Simulation summary

We ran r2SCAN on monoclinic BiBO3 in Cc and found that its electron density-of-states effective mass is 0.91 mₑ, its effective electron mass mn* in the direction of lowest mass is 0.79 mₑ, its electron effective mass in the heaviest direction is 1.16 mₑ, its energy of the next band above the CBM at the same k-point, relative to the CBM is 0.94 eV, its m*_DOS,h is 4.83 mₑ and its mh* along the lightest direction is 1.01 mₑ.

When Cr2TaNbSe8 in Pm is calculated with rev-vdW-DF2, the computed band gap is 0.00 eV.

We ran r2SCAN on monoclinic Ba2SrWO6 in P21 and found that its crystallographic density Dx is 6.53 g cm⁻³, its formation energy with respect to competing phases is 86 meV/atom and its E_coh per atom is 6.00 eV atom⁻¹.

We ran r2SCAN on tetragonal Sc2TiN3 in I4/mmm and found that its photon-energy span of the optically clear window above the lowest-lying plasmon mode is 0.00 eV, its energy width of the hyperbolic regime is 0.00 eV, its C* (CIE L*C*h) is 13, its perceptual lightness L* is 52, its CIE a* is -8 and its color coordinate b* is -9.

When Ni4CuAl8 in R-3m is calculated with r2SCAN, the heat of formation is -0.53 eV atom⁻¹.

When lithium-doped CuInSe2 with a dopant concentration of 10^18 cm⁻³, grown at 600 °C with anion and copper shares of 1 and 0.76 respectively is calculated with HSE with 33% exact exchange (remark: a lower limit), the log10 of the solid solubility limit in atoms/cm³ is 21.50.

We ran r2SCAN on tetragonal Ni7Te4 in P-4m2 and found that its total magnetic moment per atom is 0.00 μ_B/atom.

We ran PBE on tetragonal Pd4Se in P-421c and found that its heat of formation is -0.15 eV atom⁻¹.

When orthorhombic PdPt2Te3 in Cmc21 (+2% biaxial strain in the (001) plane) is calculated with revPBE, the computed band gap is 0.00 eV.

When orthorhombic Sr2YH7 in Imm2 is calculated with r2SCAN+rVV10, the crystallographic density Dx is 3.48 g cm⁻³, the formation energy with respect to competing phases is 34 meV/atom and the E_coh per atom is 3.13 eV atom⁻¹.

When hexagonal Fe2Ga in P63/mmc is calculated with PBE, the total magnetic moment per atom is 1.46 μ_B/atom.

When trigonal TiRuCN in P3m1 is calculated with PBE, the mean density of states in a window of roughly ±0.2 eV centred on EF is 0.359 states/eV per atom and the Fermi-surface average of vF is 3.950 10⁵ m/s.

We ran r2SCAN on trigonal AgAsTeO6 in P312 and found that its crystallographic density Dx is 5.82 g cm⁻³, its formation energy with respect to competing phases is -26 meV/atom and its E_coh per atom is 3.77 eV atom⁻¹.

When MgVPt2 in P4/mmm is calculated with r2SCAN, the computed band gap is 0.00 eV.

We ran phonons alone in r2SCAN, at 300 K on La2Cu2I in P-6m2 and found that its electron λ_mfp (300 K, r2SCAN) is 3.0 nm.

When LiBePdBr5 in Pm is calculated with r2SCAN+rVV10, the average volume per atom is 25.0 A^3/atom.